Task: estimate the DFT-r2SCAN result for Pt4Cu3Si in I4/mmm.
Answer: small-sphere absorption in water over the 400–700 nm range 16 μm²/μm³ and small-sphere absorption in water over the 700–1350 nm range 5.2 μm²/μm³

Task: estimate the DFT-r2SCAN result for Ir2Ge3 in R-3c.
Answer: small-sphere absorption in water over the 400–700 nm range 11 μm²/μm³ and small-sphere absorption in water over the 700–1350 nm range 6.2 μm²/μm³

Task: estimate the DFT-r2SCAN result for BaCa2Zn in I4/mmm.
Answer: small-sphere absorption in water over the 400–700 nm range 47 μm²/μm³ and small-sphere absorption in water over the 700–1350 nm range 6.1 μm²/μm³

Q: What does DFT-r2SCAN give for HfPd6In5 in Cmmm?
A: The small-sphere absorption in water over the 400–700 nm range is 19 μm²/μm³ and the small-sphere absorption in water over the 700–1350 nm range is 5.8 μm²/μm³.

Task: estimate the DFT-r2SCAN result for CaFeSi3 in I4mm.
Answer: small-sphere absorption in water over the 400–700 nm range 17 μm²/μm³ and small-sphere absorption in water over the 700–1350 nm range 5.0 μm²/μm³

Q: What does DFT-r2SCAN give for Mg2Ga in P-62c?
A: The small-sphere absorption in water over the 400–700 nm range is 6.6 μm²/μm³ and the small-sphere absorption in water over the 700–1350 nm range is 2.4 μm²/μm³.

Q: What does DFT-r2SCAN give for Mg2NiAg in P4/mmm?
A: The small-sphere absorption in water over the 400–700 nm range is 17 μm²/μm³ and the small-sphere absorption in water over the 700–1350 nm range is 4.3 μm²/μm³.

Task: estimate the DFT-r2SCAN result for HfPdAgIn in F-43m.
Answer: small-sphere absorption in water over the 400–700 nm range 16 μm²/μm³ and small-sphere absorption in water over the 700–1350 nm range 5.2 μm²/μm³

Task: estimate the DFT-r2SCAN result for Cu2TiTe3 in C2/m.
Answer: small-sphere absorption in water over the 400–700 nm range 14 μm²/μm³ and small-sphere absorption in water over the 700–1350 nm range 3.8 μm²/μm³

Task: estimate the DFT-r2SCAN result for Ni3Pd2Se8 in C2/m.
Answer: small-sphere absorption in water over the 400–700 nm range 18 μm²/μm³ and small-sphere absorption in water over the 700–1350 nm range 5.3 μm²/μm³

Task: estimate the DFT-r2SCAN result for LaPdScSe3 in P21/m.
Answer: small-sphere absorption in water over the 400–700 nm range 8.3 μm²/μm³ and small-sphere absorption in water over the 700–1350 nm range 1.4 μm²/μm³

Task: estimate the r2SCAN+rVV10 result for gallium bismide in P21/m.
Answer: small-sphere absorption in water over the 400–700 nm range 6.5 μm²/μm³ and small-sphere absorption in water over the 700–1350 nm range 1.4 μm²/μm³

Q: What does DFT-r2SCAN give for ZnIn7 in Fm-3m?
A: The small-sphere absorption in water over the 400–700 nm range is 3.1 μm²/μm³ and the small-sphere absorption in water over the 700–1350 nm range is 0.96 μm²/μm³.

Q: What does DFT-r2SCAN give for Ca2PtSn in P21/m?
A: The small-sphere absorption in water over the 400–700 nm range is 24 μm²/μm³ and the small-sphere absorption in water over the 700–1350 nm range is 5.4 μm²/μm³.

Task: estimate the DFT-r2SCAN result for ZrRh in Cmcm.
Answer: small-sphere absorption in water over the 400–700 nm range 13 μm²/μm³ and small-sphere absorption in water over the 700–1350 nm range 4.6 μm²/μm³

Q: What does DFT-r2SCAN give for Pd2AuIn2 in Cmc21?
A: The small-sphere absorption in water over the 400–700 nm range is 22 μm²/μm³ and the small-sphere absorption in water over the 700–1350 nm range is 4.5 μm²/μm³.

Q: What does DFT-r2SCAN give for TaRhB2 in Pnma?
A: The small-sphere absorption in water over the 400–700 nm range is 13 μm²/μm³ and the small-sphere absorption in water over the 700–1350 nm range is 4.3 μm²/μm³.

Q: What does DFT-r2SCAN give for Mg3CuGa2 in Ibam?
A: The small-sphere absorption in water over the 400–700 nm range is 8.9 μm²/μm³ and the small-sphere absorption in water over the 700–1350 nm range is 3.9 μm²/μm³.

Q: What does DFT-r2SCAN give for Ca3Ag2Au in Cmmm?
A: The small-sphere absorption in water over the 400–700 nm range is 45 μm²/μm³ and the small-sphere absorption in water over the 700–1350 nm range is 7.2 μm²/μm³.

Q: What does DFT-r2SCAN give for W2RhIr2B5 in Imm2?
A: The small-sphere absorption in water over the 400–700 nm range is 12 μm²/μm³ and the small-sphere absorption in water over the 700–1350 nm range is 4.3 μm²/μm³.

Task: estimate the DFT-r2SCAN result for Ca2MgNi3As4 in P-4m2.
Answer: small-sphere absorption in water over the 400–700 nm range 18 μm²/μm³ and small-sphere absorption in water over the 700–1350 nm range 11 μm²/μm³

Task: estimate the DFT-r2SCAN result for ScCd3 in P63/mmc.
Answer: small-sphere absorption in water over the 400–700 nm range 21 μm²/μm³ and small-sphere absorption in water over the 700–1350 nm range 5.2 μm²/μm³

Task: estimate the DFT-r2SCAN result for Y3Cu2In in P4/mmm.
Answer: small-sphere absorption in water over the 400–700 nm range 18 μm²/μm³ and small-sphere absorption in water over the 700–1350 nm range 8.1 μm²/μm³

Q: What does DFT-r2SCAN give for In4Ga5Sn2 in P2/m?
A: The small-sphere absorption in water over the 400–700 nm range is 5.7 μm²/μm³ and the small-sphere absorption in water over the 700–1350 nm range is 1.3 μm²/μm³.